Computed values

| formula | symmetry | theory | result |
|---|---|---|---|
| PmPbTlBr<sub>6</sub> | P-31c, No. 163 | r2SCAN+rVV10 | electron mass (in the ab plane) 3.6 m_e; electron mass (along c) 1.6 m_e |
| C<sub>13</sub>H<sub>8</sub>AgF<sub>3</sub>N<sub>4</sub>O<sub>3</sub>S<sub>2</sub> | P-1, No. 2 | r2SCAN+rVV10 | electron mass (at 28° from [10−1]) 1.4 m_e; electron mass (at 6° from [1−11]) 8.5 m_e; electron mass (at 12° from [111]) 16 m_e |
| Nb<sub>2</sub>Tl<sub>5</sub>S<sub>4</sub>Br<sub>9</sub> | Immm, No. 71 | r2SCAN+rVV10 | electron mass (along a) 1.3 m_e; electron mass (along b) 3.9 m_e; electron mass (along c) 41 m_e |
| NaPt(SO4)2 | C2/m | DFT-r2SCAN | electron mass (along b) 1.9 m_e; electron mass (along a) 3.6 m_e |